Simulation summary

Task: estimate the DFT (r2SCAN) result for Mg2MoNi9 (R3m).
Answer: bulk resistivity times mean free path along the axis where the product is largest 27.7 ×10⁻¹⁶ Ω m² and degree of spin polarization of the current -12 %

Task: estimate the DFT (r2SCAN) result for AgAuZn4 (C2/m).
Answer: bulk resistivity times mean free path along the axis where the product is largest 14.6 ×10⁻¹⁶ Ω m²

Task: estimate the DFT (r2SCAN) result for Sr3PdIn2 (Pnma).
Answer: bulk resistivity times mean free path along the axis where the product is largest 64.5 ×10⁻¹⁶ Ω m²

Task: estimate the DFT (r2SCAN) result for Y3ScPd2 (Immm).
Answer: bulk resistivity times mean free path along the axis where the product is largest 39.0 ×10⁻¹⁶ Ω m²

Q: What does r²SCAN+rVV10 give for Ba6P2I3Cl (C2/m)?
A: The bulk resistivity times mean free path along the axis where the product is largest is 39.8 ×10⁻¹⁶ Ω m².

Q: What does r²SCAN+rVV10 give for Ca2Bi3 (Immm)?
A: The bulk resistivity times mean free path along the axis where the product is largest is 116 ×10⁻¹⁶ Ω m².

Q: What does DFT (r2SCAN) give for Ti5Ru4Ir (P4/mmm)?
A: The bulk resistivity times mean free path along the axis where the product is largest is 21.2 ×10⁻¹⁶ Ω m² and the degree of spin polarization of the current is 6 %.

Task: estimate the DFT (r2SCAN) result for Co2Al (Cmmm).
Answer: bulk resistivity times mean free path along the axis where the product is largest 16.5 ×10⁻¹⁶ Ω m² and degree of spin polarization of the current 80 %

Q: What does DFT (r2SCAN) give for SrAg2Si2 (P4/nmm)?
A: The bulk resistivity times mean free path along the axis where the product is largest is 20.0 ×10⁻¹⁶ Ω m².

Task: estimate the DFT (r2SCAN) result for Cu2Zn3 (Fdd2).
Answer: bulk resistivity times mean free path along the axis where the product is largest 13.6 ×10⁻¹⁶ Ω m²

Task: estimate the DFT (r2SCAN) result for Ni2PtAu (P4/mmm).
Answer: bulk resistivity times mean free path along the axis where the product is largest 11.2 ×10⁻¹⁶ Ω m² and degree of spin polarization of the current 41 %

Task: estimate the DFT (r2SCAN) result for VAu8Al2 (Cm).
Answer: bulk resistivity times mean free path along the axis where the product is largest 36.0 ×10⁻¹⁶ Ω m²

Q: What does DFT (r2SCAN) give for Y3Ru2Pt (P4/mmm)?
A: The bulk resistivity times mean free path along the axis where the product is largest is 18.7 ×10⁻¹⁶ Ω m².

Q: What does DFT (r2SCAN) give for Ti7P2S2 (Imm2)?
A: The bulk resistivity times mean free path along the axis where the product is largest is 37.7 ×10⁻¹⁶ Ω m² and the degree of spin polarization of the current is 4 %.

Q: What does DFT (r2SCAN) give for MgNi5P3 (Cmcm)?
A: The bulk resistivity times mean free path along the axis where the product is largest is 32.6 ×10⁻¹⁶ Ω m².

Task: estimate the DFT (r2SCAN) result for ZnIn2GaSn2 (Ibam).
Answer: bulk resistivity times mean free path along the axis where the product is largest 12.7 ×10⁻¹⁶ Ω m²

Q: What does DFT (r2SCAN) give for TaPdAu (Imm2)?
A: The bulk resistivity times mean free path along the axis where the product is largest is 30.6 ×10⁻¹⁶ Ω m².

Q: What does DFT (r2SCAN) give for BaRhSn2Ge (I4mm)?
A: The bulk resistivity times mean free path along the axis where the product is largest is 25.3 ×10⁻¹⁶ Ω m².

Q: What does r²SCAN+rVV10 give for Sc4SbTe4 (C2/m)?
A: The bulk resistivity times mean free path along the axis where the product is largest is 45.7 ×10⁻¹⁶ Ω m².

Task: estimate the DFT (r2SCAN) result for BaLaMg10 (Pmmm).
Answer: bulk resistivity times mean free path along the axis where the product is largest 28.5 ×10⁻¹⁶ Ω m²

Task: estimate the DFT (r2SCAN) result for CrPt9Ga2 (P4/mmm).
Answer: bulk resistivity times mean free path along the axis where the product is largest 17.0 ×10⁻¹⁶ Ω m² and degree of spin polarization of the current -20 %

Task: estimate the DFT (r2SCAN) result for CrZr2S4 (C2/m).
Answer: bulk resistivity times mean free path along the axis where the product is largest 89.5 ×10⁻¹⁶ Ω m²

Task: estimate the DFT (r2SCAN) result for La4N3S (R-3m).
Answer: bulk resistivity times mean free path along the axis where the product is largest 209 ×10⁻¹⁶ Ω m²

Task: estimate the DFT (r2SCAN) result for InSn2S4 (Cmmm).
Answer: bulk resistivity times mean free path along the axis where the product is largest 29.4 ×10⁻¹⁶ Ω m²

Q: What does DFT (r2SCAN) give for HfZrAuN (Cmcm)?
A: The bulk resistivity times mean free path along the axis where the product is largest is 41.1 ×10⁻¹⁶ Ω m².

Q: What does DFT (r2SCAN) give for YPdAs (P63/mmc)?
A: The bulk resistivity times mean free path along the axis where the product is largest is 54.6 ×10⁻¹⁶ Ω m².

Q: What does DFT (r2SCAN) give for YVSb3 (Pbcm)?
A: The bulk resistivity times mean free path along the axis where the product is largest is 153 ×10⁻¹⁶ Ω m².

Q: What does DFT (r2SCAN) give for MnPd15Zn4 (P4/mmm)?
A: The bulk resistivity times mean free path along the axis where the product is largest is 10.3 ×10⁻¹⁶ Ω m² and the degree of spin polarization of the current is 12 %.

Q: What does DFT (r2SCAN) give for Ca2AlSi (P21/m)?
A: The bulk resistivity times mean free path along the axis where the product is largest is 52.4 ×10⁻¹⁶ Ω m².

Task: estimate the DFT (r2SCAN) result for YZnGa5 (P4/mmm).
Answer: bulk resistivity times mean free path along the axis where the product is largest 14.2 ×10⁻¹⁶ Ω m²

Q: What does DFT (r2SCAN) give for Ir3Au2In8 (Cmmm)?
A: The bulk resistivity times mean free path along the axis where the product is largest is 20.0 ×10⁻¹⁶ Ω m².

Q: What does DFT (r2SCAN) give for YbNiGe (Pnma)?
A: The bulk resistivity times mean free path along the axis where the product is largest is 25.1 ×10⁻¹⁶ Ω m².